Q: What does r²SCAN give for Sn4AuPd2 (R-3m) (at 2.5 GPa)?
A: The average volume per atom is 21.5 Å³ per atom.

Q: What does r2SCAN+rVV10 shifted to the HSE06 gap give for Ag2GeSiTe4 (Fmm2)?
A: The long-wavelength refractive index is 3.56, the electronic dielectric constant is 12.7, the optical birefringence (λ → ∞) is 1.412, the birefringence at a wavelength of 589 nm is 1.491 and the lowest photon energy with direct absorption coefficient α_dir ≥ 1 μm⁻¹ is 1.28 eV.

Q: What does PBE0 give for FeGaLa2O6 (R-3) (remark: not the ground state)?
A: The calculated energy gap is 4.17 eV.

Task: estimate the r2SCAN+rVV10 with HSE06 band edges result for V on Sn's site in Cd2Sn2AsP3 (C2).
Answer: unpaired electron count at charge +1 0.00, unpaired electron count at charge 0 1 and unpaired electron count at charge -1 2

Q: What does r²SCAN give for the (111) SnMnCo2 surface (Fm-3m) (top layer a half layer of Co, then Sn and, on the other side, top layer a half layer of Co, then Mn)?
A: The average surface energy is 1.97 J/m2 and the azimuthally averaged mean surface stress (tensile > 0) is 0.7 N/m.

Task: estimate the GGA-PBEsol result for Zn4Si (Cmmm).
Answer: lowest optical-branch frequency at the BZ center (negative for an imaginary mode) 78.52 cm⁻¹

Q: What does r2SCAN+rVV10 give for AuGeTe (Pmn21)?
A: The elastic modulus c11 is 117 GPa, the elastic modulus c12 is 20.6 GPa, the elastic modulus c13 is 45.7 GPa, the elastic modulus c22 is 34.9 GPa, the elastic modulus c23 is 24.3 GPa and the elastic modulus c33 is 65.9 GPa.

Task: estimate the r2SCAN+rVV10 result for GaCdCuTe3 (Cm).
Answer: ρ_calc 5.92 g cm⁻³, E_hull (compound itself excluded from the hull) 22 meV/atom and cohesive energy 3.01 eV per atom

Q: What does r²SCAN give for corundum-type Ti2O3?
A: The isotropic shear modulus is 97.3 GPa, the Young's modulus of a randomly oriented polycrystal is 256 GPa, the ν_iso is 0.315, the elastic modulus C11 is 358 GPa, the elastic modulus C12 is 158 GPa and the elastic modulus C44 is 112 GPa.
Measurements on it find a shear modulus of 94.51 GPa (α-Al2O3 type, 296 K, Hill average of single-crystal constants, ultrasonic pulse) and a Poisson's ratio of 0.303 (α-Al2O3 type, 300 K, Hill average of single-crystal constants, ultrasonic pulse).

Q: What does r²SCAN give for SrAs2O6 (P63/mcm)?
A: The phonon cut-off frequency ν_max is 780 cm⁻¹, the zone-center wavenumber νLO of the highest longitudinal mode is 780 cm⁻¹, the average phonon frequency is 424 cm⁻¹, the ΘD from the first moment of the phonon DOS is 813 K, the largest phonon DOS gap is 15 cm⁻¹ and the ZPVE is 78.9 meV/atom.

Q: What does r2SCAN+rVV10 give for LuNaCl4 (Pbcn) (T = 300 K)?
A: The κL along a in a single 100 nm grain is 0.62 W m⁻¹ K⁻¹, the κL ∥ b (within one 100 nm grain) is 0.49 W m⁻¹ K⁻¹ and the c-axis κph within one 100 nm crystallite is 0.81 W m⁻¹ K⁻¹.

Q: What does HSE give for N hopping between interstitial positions in bulk 2H-WS2 (P63/mmc) (q = 0, unpaired electrons: 1)?
A: The migration energy in the (0 0 1) plane is 2.70 eV.

Task: estimate the r2SCAN's bands fitted to HSE06's (with spin-orbit coupling) result for Ga2ZnGeO6 (R3) (temperature: 300, bands: hse06, carriers: electrons, doping: 19).
Answer: band gap used in the calculation (HSE06 with spin-orbit coupling) 4.12 eV

Task: estimate the r2SCAN+rVV10 result for BaMgS2 (P4/nmm).
Answer: conduction-band effective mass parallel to the ab plane 0.40 m0 and conduction-band effective mass along c 0.68 m0

Task: estimate the HSE result for In in place of Si at the interface of TiSi(001) on Si(111) (1.95×10¹⁴ per cm²) (remark: a nearly equal site gives another shift; the contact is strongly strained; an idealized interface; the same calculation in r2SCAN failed its lab check).
Answer: energy of the substitutional solute deep inside the Si region, relative to the primary interface site 1.03 eV, site energy when replacing a host atom in the third silicon atomic layer, with the main interface site taken as zero 0.61 eV, E(Si site, 2nd atomic layer of Si) − E(main interface site) 0.00 eV, energy of the substitutional solute in the first atomic layer on the Si side, relative to the primary interface site 0.14 eV and energy difference ΔE (Si site in the bulk-like region of TiSi minus main interfacial site) 1.00 eV

Q: What does r²SCAN give for ThCr2Si2-type SrCo2Si2 (I4/mmm)?
A: The interband contribution to ε2 at 0.5 eV is 19, the interband contribution to ε2 at 0.75 eV is 21, the interband contribution to ε2 at 1 eV is 23, the interband contribution to ε2 at 1.25 eV is 25, the interband contribution to ε2 at 1.5 eV is 17 and the interband contribution to ε2 at 2 eV is 13.

Task: estimate the r²SCAN result for Pd2Ca3Ge7 (Cmmm).
Answer: volume-normalized absorption cross section of a small nanosphere in water (400–700 nm) 20 μm²/μm³ and volume-normalized absorption cross section of a small nanosphere in water (700–1350 nm) 4.1 μm²/μm³

Task: estimate the r²SCAN result for TlCuHfSeS2 (Cmcm).
Answer: average Bader volume of Tl 29.2 Å^3, average Bader volume of Cu 12.7 Å^3, average Bader volume of Hf 12.6 Å^3, average Bader volume of Se 26.7 Å^3 and average Bader volume of S 27.4 Å^3

Task: estimate the r2SCAN + SOC result for Cu2SiSe2S (Cmc21) (remark: The undoped crystal's own electrons and holes change the coefficient by 10 μV/K or more up to 10¹⁸ per cm³ at 900 K, and the second set's often at heavier doping and lower temperature too. Those values hang on the gap, and on giving electrons and holes the same relaxation time. r2SCAN usually makes a gap too narrow. HSE06 gives these bands a gap of 1.87 eV).
Answer: S_undoped(600 K) -290 uV/K and S_undoped(900 K) -163 uV/K

Q: What does MS1 give for CsPSSe2 (Immm) (-1.6% uniaxial strain along [100])?
A: The strain energy is 0.694 meV/atom and the tension-positive uniaxial stress is -0.341 GPa.

Q: What does r²SCAN give for ZnCuLa2 (P4/mmm)?
A: The absorptive part ε2 of the interband dielectric function averaged from 800 to 2500 nm is 30.

Q: What does HSE give for RhAlCa2O6 (P21/c)?
A: The calculated smallest direct gap is 0.82 eV.

Q: What does DD-r2SCANH with spin-orbit coupling give for MoNbInO7 (P21/m)?
A: The DD-r²SCANH direct–fundamental gap difference Eg,dir − Eg is 0.81 eV.

Task: estimate the r²SCAN result for ZnSb2 (Pna21).
Answer: shear modulus 25 GPa and Young's modulus of elasticity 62 GPa